DFT results

compound & space group & system & method & result \\
\hline
La3ScO6 & R-3 & electrons & HSE06 + SOC & thermoelectric power (TEP) at 900 K with doping of 1e+18 per cubic centimetre -754 μV/K; thermoelectric power (TEP) at 900 K with doping of 1e+19 per cubic centimetre -557 μV/K; thermoelectric power (TEP) at 900 K with doping of 1e+20 per cubic centimetre -364 μV/K; thermoelectric power (TEP) at 900 K with doping of 1e+21 per cubic centimetre -191 μV/K \\
YGeBi & Cmcm & neutral point defect V_Y, 30 atoms per supercell & DFT (r2SCAN) & mean density of states in a window of roughly ±0.4 eV centred on E_F 0.353 states/eV per atom \\